{"formula": "cubic Rb4Mn3SnCl12", "sg": "No. 229", "xc": "r2SCAN+U+rVV10", "size of the Mn NMR quadrupolar coupling C_Q [MHz]": 21.9, "highest Mn NQR frequency [MHz]": 6.57, "EFG V_zz (Sn) [×10²¹ V/m²]": 0.00}
{"formula": "cubic Y2AuZn", "sg": "No. 225", "xc": "PBEsol", "unit-cell edge length a [Å]": 7.075, "mass per unit volume [g/cm3]": 8.254, "mean nearest-neighbour distance [Å]": 3.064}
{"formula": "orthorhombic BaMg2Ga6", "sg": "No. 71", "xc": "r2SCAN", "EFG V_zz (Ba) [×10²¹ V/m²]": 5.55, "barium electric field gradient (EFG) asymmetry parameter": 0.16, "size of the Ba NMR quadrupolar coupling C_Q [MHz]": 31.7, "highest Ba NQR frequency [MHz]": 15.9, "EFG V_zz (Mg) [×10²¹ V/m²]": -0.88, "magnesium electric field gradient (EFG) asymmetry parameter": 0.26}
{"formula": "Nb2W2C3", "sg": "C2/m", "xc": "PET-MAD-S 1.6 (machine-learned potential)", "volume per atom [Å3/atom]": 12}
{"formula": "hexagonal Nb2MoS4Se2", "sg": "No. 187", "xc": "LDA", "electronic DOS in a window of about ±0.2 eV centered on the Fermi energy [states/eV per atom]": 0.660}
{"formula": "rhombohedral RuIr3", "sg": "No. 166", "case": "(11-20) surface, film thickness 8.1 Å", "xc": "r2SCAN", "mean nearest-neighbour distance [Å]": 2.586, "film thickness measured between the outermost atomic centers [Å]": 6.541, "minimum distance between any two atoms [Å]": 2.550}
{"formula": "monoclinic BaLaInO4 (barium lanthanum indate)", "sg": "No. 14", "xc": "r2SCAN", "shortest In–O bond length [Å]": 2.11, "shortest La–O bond length [Å]": 2.34, "shortest Ba–O bond length [Å]": 2.69}
{"formula": "α-cristobalite germanium(IV) oxide", "case": "Ge-site Sb", "xc": "r2SCAN with HSE06 band edges", "unpaired electron number in the q = +1 state": 0.00, "unpaired electron number in the q = 0 state": 1, "unpaired electron number in the q = -1 state": 0.00}
{"formula": "monoclinic Rb2PbZrSe4", "sg": "No. 10", "xc": "r2SCAN+rVV10", "m_e* (DOS) [m₀]": 1.4, "effective density of states in the conduction band at room temperature [cm⁻³]": 4.1e+19, "energy separation to the next conduction band [eV]": 1.03, "effective mass of a hole (m*_h) [m₀]": 0.42, "density of states effective mass of holes [m₀]": 0.56, "effective density of states for holes at room temperature [cm⁻³]": 1.1e+19}
{"formula": "scheelite-type calcium molybdenum oxide", "sg": "No. 88", "case": "uniaxial strain ε = +1.5% along [110]", "xc": "PET-OMAD-S (machine-learned potential)", "frequency of the lowest Γ-point optical mode (negative values denote imaginary frequencies) [cm-1]": 106.0}
{"formula": "tetragonal Pt2Ge", "sg": "No. 129", "xc": "r2SCAN", "N_5d(E_F) of Pt in states/(eV·Pt atom)": 0.13, "N_4s(E_F) of Ge in states/(eV·Ge atom)": 0.047, "N_4p(E_F) of Ge in states/(eV·Ge atom)": 0.096}
{"formula": "tetragonal NaPuMoO4(SO4)", "sg": "No. 82", "xc": "r2SCAN+U", "EFG V_zz (Na) [×10²¹ V/m²]": 0.29, "sodium electric field gradient (EFG) asymmetry parameter": 0.25, "size of the Na NMR quadrupolar coupling C_Q [MHz]": 0.740, "highest Na NQR frequency [MHz]": 0.374, "EFG V_zz (Mo) [×10²¹ V/m²]": 5.55, "molybdenum electric field gradient (EFG) asymmetry parameter": 0.16}
{"formula": "tetragonal TiCu3Zn4", "sg": "No. 123", "xc": "r2SCAN", "remark": "metallic, and in good metals electrons carry most of the heat", "PBEsol Wiedemann-Franz electronic thermal conductivity κ_el at room temperature [W/(m K)]": 33, "K/G": 2.40, "longitudinal elastic wave velocity (v_l) [km s⁻¹]": 4.95, "transverse elastic wave velocity v_t [km s⁻¹]": 2.56, "Debye sound velocity v_D [km s⁻¹]": 2.87, "Debye temperature [K]": 361, "minimum phonon thermal conductivity [W/(m K)]": 1.0}
{"formula": "cubic Ba3AlO", "sg": "No. 221", "case": "in the Ca3AlO lattice", "xc": "PBEsol+D3(BJ)", "electronic DOS in a window of about ±0.2 eV centered on the Fermi energy [states/eV per atom]": 0.796}
{"formula": "delafossite AgInO2", "sg": "R-3m", "case": "Sn on In's site, in equilibrium with the phases into which the crystal would decompose", "xc": "r2SCAN with HSE06 band edges", "remark": "further charges may be stable", "defect formation enthalpy with the Fermi energy at midgap [eV]": -0.05}
{"formula": "orthorhombic CaMg5Sn6", "sg": "No. 71", "xc": "r2SCAN", "elastic stiffness constant C11 [GPa]": 64.1, "elastic stiffness constant C12 [GPa]": 36.6, "elastic stiffness constant C13 [GPa]": 45.8, "elastic stiffness constant C22 [GPa]": 79.2, "elastic stiffness constant C23 [GPa]": 34.6, "elastic stiffness constant C33 [GPa]": 61.4}